Simulation summary

Q: What does r²SCAN give for Te 3d in AsTe (Fm-3m) (reference: NiTe2, in space group 164)?
A: The binding energy relative to the Fermi level is 573.07 eV, the core-level shift (CLS) is 0.45 eV, the core-level binding energy shift due to initial-state effects is 0.39 eV and the final-state screening contribution to the chemical shift is 0.06 eV.

Task: estimate the r²SCAN result for Ta 4f in β-Ta (P-421m) (reference: tantalum, in space group 229).
Answer: binding energy relative to the Fermi level 21.91 eV, core-level shift (CLS) 0.31 eV, core-level binding energy shift due to initial-state effects 0.22 eV and final-state screening contribution to the chemical shift 0.09 eV

Task: estimate the r²SCAN result for the Ba 3d core level of BaIr2B2 (I4/mmm) (reference: barium, in space group 229).
Answer: binding energy relative to the Fermi level 779.76 eV, core-level shift (CLS) -0.74 eV, core-level binding energy shift due to initial-state effects -1.23 eV and final-state screening contribution to the chemical shift 0.49 eV

Q: What does HSE06 give for the Zr 3d5/2 core level of D023 ZrAl3 (I4/mmm)?
A: The binding energy relative to the Fermi level is 177.75 eV.

Q: What does r²SCAN give for Ge 3d in Ti3GeC2 (P63/mmc) (reference: germanium, in space group 227)?
A: The binding energy relative to the Fermi level is 28.85 eV, the core-level shift (CLS) is -0.51 eV, the core-level binding energy shift due to initial-state effects is -0.16 eV and the final-state screening contribution to the chemical shift is -0.34 eV.

Task: estimate the r²SCAN result for Si 2p in ordered TiGe0.75Si0.25 (P21/m) (reference: silicon, in space group 227).
Answer: binding energy relative to the Fermi level 98.80 eV, core-level shift (CLS) 0.01 eV, core-level binding energy shift due to initial-state effects 0.29 eV and final-state screening contribution to the chemical shift -0.28 eV

Q: What does r²SCAN give for Ni 2p in Ni3PtSi4 (P21/m) (reference: NiAl, in space group 221)?
A: The binding energy relative to the Fermi level is 853.51 eV, the core-level shift (CLS) is 0.71 eV, the core-level binding energy shift due to initial-state effects is 0.72 eV and the final-state screening contribution to the chemical shift is -0.01 eV.

Q: What does r²SCAN give for Ru 3d in ordered Hf2.5Zr0.5Ru2 (P4/mmm) (reference: ruthenium, in space group 194)?
A: The binding energy relative to the Fermi level is 279.85 eV, the core-level shift (CLS) is -0.15 eV, the core-level binding energy shift due to initial-state effects is -0.44 eV and the final-state screening contribution to the chemical shift is 0.29 eV.